Simulation summary

* CFN (#44): HSE06+D3 (remark: doubtful: two programs disagree under rVV10) unit cell volume (6 atoms) 102.0 Å³
* Na2NpBr6 (P42/mnm): r²SCAN+U volume of the conventional unit cell 606.1 Å³, number of atoms in the cell 18
* KBrCl2 (#166): vdW-DF2 unit cell volume (hexagonal axes, Z = 3) 361.4 Å³
* SrZrBi2O8 (strontium zirconium bismuth oxide) (#12): DFT-r2SCAN cell volume V (Z = 2) 347.4 Å³
* TaV3Co4Ge4 (tantalum vanadium cobalt germanide) (#9): DFT-PBEsol unit cell volume (48 atoms) 612.6 Å³, volume per atom 12.76 Å³
* RbLiWO4 (I-4): DFT-PBEsol cell volume 259.9 Å³, number of atoms in the cell 14
* Th-Ga compound ThGa (#62): DFT-PBEsol cell volume V 394.9 Å³, number of atoms in the cell 16
* magnesium silicon nitride (#160): PET-OMat-S (machine-learned potential) volume of the unit cell (hexagonal axes, Z = 3) 133.0 Å³